First-principles data

With DFT-r2SCAN, we obtain for RbNa2PO4 (I-42m) a conduction-band density-of-states effective mass of 0.48 m₀, a conduction-band effective DOS at 300 K of 8.4e+18 cm^-3, an energy of the next conduction band above the lowest one of 2.68 eV, an effective mass of a hole (m*h) of 6.9 m₀, a density of states effective mass of holes of 14 m₀ and an effective valence band density of states (300 K) of 1.3e+21 cm^-3.

With r2SCAN+U, we obtain for VP4O12 (Pbcn) a conduction-band density-of-states effective mass of 9.7 m₀, a conduction-band effective DOS at 300 K of 7.6e+20 cm^-3, an E(next same-spin CB) − E(lowest CB) of 0.00 eV, an absolute energy difference between the majority- and minority-spin conduction band edges of 0.78 eV, an effective mass of a hole (m*h) of 13 m₀ and a density of states effective mass of holes of 6.7 m₀.

With r2SCAN+U, we obtain for AgVP2O7 (P21/c) a conduction-band density-of-states effective mass of 13 m₀, a conduction-band effective DOS at 300 K of 1.2e+21 cm^-3, an E(next same-spin CB) − E(lowest CB) of 0.00 eV, an absolute energy difference between the majority- and minority-spin conduction band edges of 1.28 eV, an effective mass of a hole (m*h) of 8.6 m₀ and a density of states effective mass of holes of 6.1 m₀.

With r2SCAN+rVV10, we obtain for NaZnCl3 (sodium zinc chloride) (C2/c) a conduction-band density-of-states effective mass of 0.46 m₀, a conduction-band effective DOS at 300 K of 7.9e+18 cm^-3, an energy of the next conduction band above the lowest one of 1.03 eV, an effective mass of a hole (m*h) of 9.5 m₀, a density of states effective mass of holes of 11 m₀ and an effective valence band density of states (300 K) of 9.7e+20 cm^-3.

With DFT-r2SCAN, we obtain for Tl2CuAsCl6 (Fm-3m) a conduction-band density-of-states effective mass of 0.96 m₀, a conduction-band effective DOS at 300 K of 2.4e+19 cm^-3, an energy of the next conduction band above the lowest one of 2.00 eV, an effective mass of a hole (m*h) of 0.49 m₀, a density of states effective mass of holes of 1.2 m₀ and an effective valence band density of states (300 K) of 3.4e+19 cm^-3.

With DFT-r2SCAN, we obtain for Na3AuO (sodium gold oxide) (Pm-3m) a conduction-band density-of-states effective mass of 0.65 m₀, a conduction-band effective DOS at 300 K of 1.3e+19 cm^-3, an energy of the next conduction band above the lowest one of 3.98 eV, an effective mass of a hole (m*h) of 1.3 m₀, a density of states effective mass of holes of 2.7 m₀ and an effective valence band density of states (300 K) of 1.1e+20 cm^-3.

With DFT-r2SCAN, we obtain for LiNbO3-type ZnSnO3 (R3c) a conduction-band density-of-states effective mass of 0.23 m₀, a conduction-band effective DOS at 300 K of 2.7e+18 cm^-3, an energy of the next conduction band above the lowest one of 4.43 eV, an effective mass of a hole (m*h) of 3.4 m₀, a density of states effective mass of holes of 7.3 m₀ and an effective valence band density of states (300 K) of 5e+20 cm^-3.

Calculations on Fr4RuO4 (francium ruthenium oxide) (I4/m) with r2SCAN+rVV10 yield a conduction-band density-of-states effective mass of 12 m₀, a conduction-band effective DOS at 300 K of 1e+21 cm^-3, an E(next same-spin CB) − E(lowest CB) of 0.67 eV, an effective mass of a hole (m*h) of 14 m₀, a density of states effective mass of holes of 12 m₀ and an effective valence band density of states (300 K) of 1.1e+21 cm^-3.

Calculations on FrHF2 (I4/mcm) with DFT-r2SCAN yield a conduction-band density-of-states effective mass of 0.43 m₀, a conduction-band effective DOS at 300 K of 7.1e+18 cm^-3, an energy of the next conduction band above the lowest one of 1.89 eV, an effective mass of a hole (m*h) of 3.4 m₀, a density of states effective mass of holes of 3.1 m₀ and an effective valence band density of states (300 K) of 1.3e+20 cm^-3.

Calculations on La3CmO7 (Cmcm) with DFT-r2SCAN yield a conduction-band density-of-states effective mass of 3.4 m₀, a conduction-band effective DOS at 300 K of 1.6e+20 cm^-3, an E(next same-spin CB) − E(lowest CB) of 0.00 eV, an absolute energy difference between the majority- and minority-spin conduction band edges of 1.92 eV, an effective mass of a hole (m*h) of 1.6 m₀ and a density of states effective mass of holes of 1.1 m₀.

With r2SCAN+rVV10, we obtain for SrGe3Cl8 (Cm) a conduction-band density-of-states effective mass of 3.0 m₀, a conduction-band effective DOS at 300 K of 1.3e+20 cm^-3, an energy of the next conduction band above the lowest one of 0.13 eV, an effective mass of a hole (m*h) of 0.62 m₀, a density of states effective mass of holes of 2.8 m₀ and an effective valence band density of states (300 K) of 1.2e+20 cm^-3.

With r2SCAN+rVV10, we obtain for CsMnP (cesium manganese phosphide) (P4/nmm) a conduction-band density-of-states effective mass of 0.63 m₀, a conduction-band effective DOS at 300 K of 1.3e+19 cm^-3, an E(next same-spin CB) − E(lowest CB) of 0.00 eV, an effective mass of a hole (m*h) of 0.90 m₀, a density of states effective mass of holes of 2.9 m₀ and an effective valence band density of states (300 K) of 1.2e+20 cm^-3.

With r2SCAN+rVV10, we obtain for Ba3LaScS6 (barium lanthanum scandium sulfide) (R-3c) a conduction-band density-of-states effective mass of 5.7 m₀, a conduction-band effective DOS at 300 K of 3.4e+20 cm^-3, an energy of the next conduction band above the lowest one of 0.27 eV, an effective mass of a hole (m*h) of 2.8 m₀, a density of states effective mass of holes of 4.1 m₀ and an effective valence band density of states (300 K) of 2.1e+20 cm^-3.

With r2SCAN+rVV10, we obtain for C4H6N2O3 (P212121) a conduction-band density-of-states effective mass of 12 m₀, a conduction-band effective DOS at 300 K of 9.8e+20 cm^-3, an energy of the next conduction band above the lowest one of 0.00 eV, an effective mass of a hole (m*h) of 8.3 m₀, a density of states effective mass of holes of 9.1 m₀ and an effective valence band density of states (300 K) of 6.8e+20 cm^-3.

With r2SCAN+rVV10, we obtain for Hg2SnBr2 (mercury tin bromide) (R-3m) a conduction-band density-of-states effective mass of 0.29 m₀, a conduction-band effective DOS at 300 K of 3.9e+18 cm^-3, an energy of the next conduction band above the lowest one of 1.48 eV, an effective mass of a hole (m*h) of 0.42 m₀, a density of states effective mass of holes of 0.53 m₀ and an effective valence band density of states (300 K) of 9.5e+18 cm^-3.

With r2SCAN+rVV10, we obtain for CsMg4P3 (P4/mmm) a conduction-band density-of-states effective mass of 0.39 m₀, a conduction-band effective DOS at 300 K of 6.1e+18 cm^-3, an energy of the next conduction band above the lowest one of 0.66 eV, an effective mass of a hole (m*h) of 1.4 m₀, a density of states effective mass of holes of 3.4 m₀ and an effective valence band density of states (300 K) of 1.5e+20 cm^-3.

Calculations on NaPb2ICl4 (C2/m) with r2SCAN+rVV10 yield a conduction-band density-of-states effective mass of 0.70 m₀, a conduction-band effective DOS at 300 K of 1.5e+19 cm^-3, an energy of the next conduction band above the lowest one of 0.25 eV, an effective mass of a hole (m*h) of 0.76 m₀, a density of states effective mass of holes of 0.84 m₀ and an effective valence band density of states (300 K) of 1.9e+19 cm^-3.

With r2SCAN+U+rVV10, we obtain for K2TlTiBr6 (potassium thallium titanium bromide) (P-1) a conduction-band density-of-states effective mass of 1.8 m₀, a conduction-band effective DOS at 300 K of 5.9e+19 cm^-3, an E(next same-spin CB) − E(lowest CB) of 0.08 eV, an absolute energy difference between the majority- and minority-spin conduction band edges of 0.66 eV, an effective mass of a hole (m*h) of 5.3 m₀ and a density of states effective mass of holes of 3.0 m₀.

With DFT-r2SCAN, we obtain for KSiBO4 (P31c) a conduction-band density-of-states effective mass of 0.53 m₀, a conduction-band effective DOS at 300 K of 9.8e+18 cm^-3, an energy of the next conduction band above the lowest one of 1.90 eV, an effective mass of a hole (m*h) of 2.3 m₀, a density of states effective mass of holes of 4.9 m₀ and an effective valence band density of states (300 K) of 2.7e+20 cm^-3.

With r2SCAN+rVV10, we obtain for Na6SrBr8 (sodium strontium bromide) (Fm-3m) a conduction-band density-of-states effective mass of 0.34 m₀, a conduction-band effective DOS at 300 K of 4.9e+18 cm^-3, an energy of the next conduction band above the lowest one of 1.23 eV, an effective mass of a hole (m*h) of 2.5 m₀, a density of states effective mass of holes of 6.1 m₀ and an effective valence band density of states (300 K) of 3.8e+20 cm^-3.

With r2SCAN+U, we obtain for GaCrAsO6 (P42nm) a conduction-band density-of-states effective mass of 6.7 m₀, a conduction-band effective DOS at 300 K of 4.3e+20 cm^-3, an E(next same-spin CB) − E(lowest CB) of 0.00 eV, an absolute energy difference between the majority- and minority-spin conduction band edges of 1.90 eV, an effective mass of a hole (m*h) of 2.3 m₀ and a density of states effective mass of holes of 2.1 m₀.

With r2SCAN+rVV10, we obtain for C11H9BrO4 (P21) a conduction-band density-of-states effective mass of 6.9 m₀, a conduction-band effective DOS at 300 K of 4.5e+20 cm^-3, an energy of the next conduction band above the lowest one of 0.00 eV, an effective mass of a hole (m*h) of 7.5 m₀, a density of states effective mass of holes of 6.9 m₀ and an effective valence band density of states (300 K) of 4.6e+20 cm^-3.

With DFT-r2SCAN, we obtain for Sr2BiPuO6 (strontium bismuth plutonium oxide) (C2/m) a conduction-band density-of-states effective mass of 31 m₀, a conduction-band effective DOS at 300 K of 4.2e+21 cm^-3, an E(next same-spin CB) − E(lowest CB) of 0.40 eV, an effective mass of a hole (m*h) of 7.0 m₀, a density of states effective mass of holes of 7.5 m₀ and an effective valence band density of states (300 K) of 5.1e+20 cm^-3.

With r2SCAN+rVV10, we obtain for InTa4Te6Se2 (Imm2) a conduction-band density-of-states effective mass of 2.0 m₀, a conduction-band effective DOS at 300 K of 7.2e+19 cm^-3, an E(next same-spin CB) − E(lowest CB) of 0.15 eV, an absolute energy difference between the majority- and minority-spin conduction band edges of 0.01 eV, an effective mass of a hole (m*h) of 3.7 m₀ and a density of states effective mass of holes of 4.6 m₀.